{"formula": "Cu2Ga2SeS3", "sg": "No. 5", "case": "N dopant on a Se site (NSe)", "xc": "r²SCAN with HSE06 band edges", "acceptor ionization energy (-/0) [eV]": 0.08, "(-/0) charge transition level below the CBM [eV]": 1.86}
{"formula": "Cs3NaNp2Se6", "sg": "No. 12", "xc": "r²SCAN+rVV10", "valence-band separation E_v1 − E_v2 within the VBM spin channel [eV]": 0.02}
{"formula": "Fe4AlSi3", "sg": "No. 146", "xc": "r2SCAN", "compression modulus [GPa]": 179}
{"formula": "SrCaSiO4 (strontium calcium orthosilicate)", "sg": "No. 11", "xc": "r2SCAN", "average partial charge on strontium by Bader partitioning [e]": 1.66, "average partial charge on calcium by Bader partitioning [e]": 1.59, "average partial charge on silicon by Bader partitioning [e]": 3.28, "average partial charge on oxygen by Bader partitioning [e]": -1.63}